Calculated properties

Cr2Rh2C in R-3m, no. 166 | r2SCAN | nearest neighbours (Cr–C): 1.96 Å | nearest neighbours (Cr–Rh): 2.58 Å
RbLiCrO4 in P31c | r2SCAN | nearest neighbours (Cr–O): 1.64 Å | nearest neighbours (Li–O): 1.93 Å | nearest neighbours (Rb–O): 2.95 Å